compound & space group & case & method & remark & result \\
\hline
BiTiRuO6 & P312 & - & r²SCAN & - & rms thermal displacement of Bi atoms parallel to c at 298 K 0.085 Å; 298 K rms displacement ⟨u_⊥c²⟩^(1/2) of bismuth atoms 0.091 Å; rms thermal displacement of Ti atoms parallel to c at 298 K 0.095 Å; 298 K rms displacement ⟨u_⊥c²⟩^(1/2) of titanium atoms 0.072 Å; rms thermal displacement of Ru atoms parallel to c at 298 K 0.074 Å; 298 K rms displacement ⟨u_⊥c²⟩^(1/2) of ruthenium atoms 0.060 Å \\
Zn2Sn2As3N & C2 & at 600 K & r²SCAN & - & phonon thermal conductivity (κ$_{ph}$) 4.5 W m⁻¹ K⁻¹; lattice contribution to thermal conductivity in the isotopically pure limit 4.6 W m⁻¹ K⁻¹; lattice thermal conductivity including grain-boundary scattering (100 nm grains) 2.7 W m⁻¹ K⁻¹; phonon thermal diffusivity 2.4 mm²/s; C$_V$ per unit volume 1.86 MJ/(m³ K); heat-capacity-weighted anharmonic linewidth-to-frequency ratio in percent 2.1 \\
amorphous ZrO$_2$ covered by Pd$_3$Ni & - & - & r²SCAN & a learned potential made the glass & Φ$_m$,vac (separated metal slab) 4.842 eV; unrelaxed W$_{sep}$ 1.533 J/m2 \\
MoNi$_2$O$_5$ & I4$_1$/amd & - & HSE & - & calculated minimum direct energy gap 2.31 eV; calculated band gap in the presence of spin-orbit coupling 2.01 eV \\
Fe$_3$V & Pm$\bar{3}$m & - & r2SCAN-L & doubtful & DOS near E$_F$ (about ±0.2 eV) 1.032 states/eV per atom; Fermi velocity averaged over the Fermi surface 2.272 10⁵ m/s; spin polarization ratio near the Fermi energy -81.47 %; maximum spin magnetic moment on a single atom 2.139 μB \\
CoCuO$_3$ & R$\bar{3}$ & (01$\bar{1}$2)-oriented surface, terminated by 2 O, with CuCo beneath & r2SCAN+U & - & shift of the outer O atoms toward the vacuum, relative to the slab midplane 0.01 Å \\
Na$_2$In$_2$B$_2$P$_4$O$_{18}$H$_2$ & P2$_1$/c & - & r2SCAN shifted to the HSE06 gap & - & refractive index in the long-wavelength limit 1.60; high-frequency relative permittivity 2.56; index of refraction at 589 nm 1.61; birefringence Δn at long wavelengths 0.017; birefringence at 589 nm 0.017; Abbe value 78 \\
C12H12I3N2Sb & P-1 & - & r2SCAN+rVV10 & - & splitting of the top two valence bands 0.26 eV \\
CuSiON & Pmc21 & - & HSE & - & calculated minimum direct energy gap 2.67 eV; density 4.05 g/cm^3; E$_{compound}$ − E$_{competing}$ phases 88 meV/atom \\
AgPd$_2$S$_3$ & P$\bar{3}$m1 & - & MACE-MPA-0 (machine-learned potential) & - & mean atomic volume 19.1 Å^3/atom \\
Nb$_2$O$_3$ (diniobium trioxide) & C2/c & - & HSE06+SOC & - & intrinsic thermopower at room temperature 1 μV/K; intrinsic thermopower at 600 K -2 μV/K; intrinsic thermopower at 900 K -6 μV/K \\
a-Si$_{0.38}$Ba$_{0.35}$B$_{0.27}$O$_{1.515}$ & - & - & r2SCAN+rVV10 & a learned potential made the glass & vibrational specific heat (harmonic, T = 500 K) 0.591 J/g·K; vibrational specific heat (harmonic, T = 600 K) 0.624 J/g·K \\
HfZnN$_2$ & P3m1 & - & PBEsol on HSE06 bands+SOC & - & electron mobility averaged over all directions at room temperature 27.51 cm²/(V s); ab-plane electron mobility μ$_e$ at room temperature 33.76 cm²/(V s); 300 K electron mobility along the crystallographic c-axis 15.00 cm²/(V s); longitudinal electron mobility (parallel to stress, 300 K) 15.00 cm²/(V s); average μ$_e$ perpendicular to the stress direction at room temperature 33.76 cm²/(V s); hole mobility μ$_h$ at room temperature (averaged over directions) 126.1 cm²/(V s) \\
CrGdB$_4$ & Pbam & - & r²SCAN & - & maximum spin moment within an atomic sphere 6.95 μB; stabilization energy of the best altermagnetic state over the best competing magnetic state -129 meV per magnetic atom \\
HoDy$_2$Li$_3$Se$_6$ & C2/m & - & r2SCAN shifted to the HSE06 gap & - & refractive index n for 589 nm light polarised normal to (001) 2.54; n$_b$(589 nm) 2.69; a-axis refractive index at 589 nm 2.69 \\
Ra$_2$B$_2$O$_5$ & P$\bar{1}$ & - & r²SCAN & - & d$_{NN}$(B–O) 1.35 Å; d$_{NN}$(Ra–O) 2.69 Å \\
KH (potassium hydride) & Fm$\bar{3}$m & Cu$_\text{i}$ & HSE & - & triple donor level (3+/2+) above E$_v$ 0.33 eV; triple donor level (3+/2+) below E$_c$ 4.17 eV; double donor level (2+/+) above E$_v$ 0.58 eV; double donor level (2+/+) below E$_c$ 3.92 eV; transition level (+/-) above E$_v$ 3.83 eV; transition level (+/-) below E$_c$ 0.67 eV \\
RuMg$_3$Sc$_4$ & P4/mmm & - & r²SCAN & - & CIE L* 77; color coordinate a* 1; CIELAB b* 3; chroma C* 3 \\
Ba$_2$ZnBi$_2$(011) covered by LaZn(110) & - & - & r2SCAN+rVV10 & - & shortest interfacial contact distance 2.57 Å; interface dipole potential step ΔV 0.137 eV \\
Cu2ZnSnS4 & Pmn21 & Sn on Zn's site, in the growth that favours it most & r2SCAN with HSE06 band edges & further charges may be stable & formation energy for E$_F$ in the middle of the band gap 1.19 eV \\
KTl8YTe6 & I4/m & - & r2SCAN+rVV10 & - & modulus of rigidity 14.9 GPa; Young's modulus E 37 GPa \\
Pd$_2$Ba$_3$ & Pnnm & - & r²SCAN & - & formation enthalpy -0.48 eV per atom \\
AlZn$_2$Y$_4$Mg & R$\bar{3}$m & - & PET-OMAD-S (machine-learned potential) & - & lowest optical-branch frequency at the BZ center (negative for an imaginary mode) 76.11 cm^-1 \\
AlCaSr$_2$O$_4$F & Fmmm & - & r²SCAN & - & first-order pressure coefficient of the electronic gap 85.9 meV/GPa; calculated ∂E$_g$/∂(ln V) -9.07 eV; bulk modulus (K) 106 GPa \\